Calculated properties

1. Ga5P2As2Sb in C2, no. 5: GGA-PBEsol unit-cell volume 451.8 Å³, number of formula units Z 2
2. Cu4SnSb in P4/mmm: HSE unit-cell volume (6 atoms) 97.58 Å³